{"compound": "AlZn₂AgS₄", "space_group": "I4̄2m, no. 121", "system": "In_{Zn} center, growth conditions giving the lowest defect formation energy", "method": "r²SCAN with HSE06 band edges", "remark": "further charges may be stable", "E_f(q = +1, EF = E_VBM) [eV]": -1.30, "E_f(q = -1, EF = E_VBM) [eV]": 4.18}